First-principles data

When YGe₂TaO₈ (space group I-4, No. 82) is calculated with SevenNet-0 (machine-learned potential), the cell volume is 262.6 Å³ and the number of atoms in the cell is 24.

We ran MACE-MPA-0 (machine-learned potential) on W₆IrRh (space group Pm-3, No. 200) and found that its conventional cell volume (8 atoms) is 122.2 Å³.

When PrPt₄In (space group F-43m, No. 216) is calculated with r2SCAN, the volume of the unit cell is 451.9 Å³ and the number of atoms in the cell is 24.

We ran r2SCAN on chalcopyrite GaAlP₂ and found that its unit cell volume is 326.6 Å³ and its number of atoms in the cell is 16.

When LaPdSnGe2 (space group P4mm) is calculated with PBEsol, the unit cell volume is 214.0 Å³ and the number of formula units Z is 2.

When CH₂BPS (space group P3m1, No. 156) is calculated with r2SCAN+rVV10, the conventional cell volume (6 atoms) is 71.58 Å³.

When PdNiCuAg (space group Cm) is calculated with EAM (force field), the cell volume V (Z = 2) is 112.3 Å³.

We ran LAK on zinc-blende MnS and found that its conventional cell volume is 178.6 Å³ and its number of atoms in the cell is 8.

When Li₂BaSiS₄ (space group I-42m, No. 121) is calculated with r2SCAN+rVV10, the volume of the conventional unit cell (16 atoms) is 346.9 Å³.

When Mo₂IrRh (space group P4/mmm, No. 123) is calculated with r2SCAN, the volume of the unit cell is 58.46 Å³, the number of atoms in the cell is 4 and the volume per atom is 14.62 Å³.

When BaGdCuO₂(BO₃) (space group P4bm, No. 100) is calculated with r2SCAN, the unit-cell volume is 222.5 Å³ and the number of atoms in the cell is 18.

We ran PBE on Li₂TaVO₆ (space group P4/m, No. 83) and found that its volume of the conventional unit cell is 106.8 Å³ and its number of formula units Z is 1.

We ran r2SCAN on CeAuN (space group P4/nmm, No. 129) and found that its unit cell volume (Z = 2) is 113.8 Å³.

We ran PBEsol on MgS (space group P6₃mc, No. 186) and found that its cell volume V (16 atoms) is 361.0 Å³.

When Ag₂UO₄ (space group I4/mmm, No. 139) is calculated with SevenNet-0 (machine-learned potential), the volume of the conventional unit cell (Z = 2) is 223.0 Å³ and the volume per atom is 15.93 Å³.

We ran r2SCAN+rVV10 on InGaSn₂S₅ (space group Cmc2₁, No. 36) and found that its volume of the unit cell (36 atoms) is 822.2 Å³.

When Co₂₁Ga₂C₆ (space group Fm-3m, No. 225) is calculated with PBE, the cell volume V (116 atoms) is 1103 Å³.

When RbHgCl (space group P4/nmm, No. 129) is calculated with r2SCAN+rVV10, the unit cell volume is 192.5 Å³ and the number of atoms in the cell is 6.

We ran PBEsol on elpasolite Cs₂NaYF₆ (space group Fm-3m, No. 225) and found that its volume of the unit cell (Z = 4) is 730.6 Å³ and its volume per atom is 18.27 Å³.

We ran PBEsol on Sr4N2FBr (space group R-3m) and found that its cell volume V (hexagonal axes, Z = 3) is 506.9 Å³.

When MnCo₃Cr₈O₁₆ (space group P-4m2, No. 115) is calculated with PBE+U, the volume of the conventional unit cell (28 atoms) is 306.9 Å³ and the volume per atom is 10.96 Å³.

We ran rSCAN on CaIr2SiP (space group I4mm) and found that its unit-cell volume is 161.9 Å³ and its number of atoms in the cell is 10.

We ran r2SCAN+U on Ca2Ni3F12 (space group P312) and found that its unit cell volume is 220.5 Å³ and its number of atoms in the cell is 17.

We ran PBEsol on MoPt3Si4 (space group Pnma) and found that its cell volume (32 atoms) is 467.2 Å³.

We ran r2SCAN on NaLiNiO₂ (space group P3m1, No. 156) and found that its unit cell volume (5 atoms) is 52.09 Å³ and its volume per atom is 10.42 Å³.

We ran PBEsol on MgY2Zn4 (space group C2/m) and found that its unit-cell volume is 271.2 Å³ and its number of atoms in the cell is 14.

When MgZrN2 (space group R-3m) is calculated with WC, the volume of the conventional unit cell (hexagonal axes) is 137.7 Å³ and the number of atoms in the cell is 12.

We ran r2SCAN+rVV10 on CsK2Au3Bi2 (space group P63/mmc) and found that its unit cell volume (16 atoms) is 534.4 Å³.

When CaMnBi₂ (space group P4/nmm, No. 129) is calculated with PET-OMat-S (machine-learned potential) (remark: not the ground state), the volume of the conventional unit cell (Z = 2) is 223.0 Å³.

We ran r2SCAN+rVV10 on Sr₃Ge₂O₃Te₃ (space group R3m, No. 160) and found that its unit-cell volume (hexagonal axes) is 803.2 Å³ and its number of atoms in the cell is 33.

We ran PET-OMAD-S (machine-learned potential) on YGa₂AlN₄ (space group Pmm2, No. 25) and found that its cell volume (8 atoms) is 100.0 Å³ and its volume per atom is 12.50 Å³.

We ran r2SCAN+U on KYMnWO₆ (space group P2₁, No. 4) and found that its cell volume is 251.4 Å³, its number of formula units Z is 2 and its volume per atom is 12.57 Å³.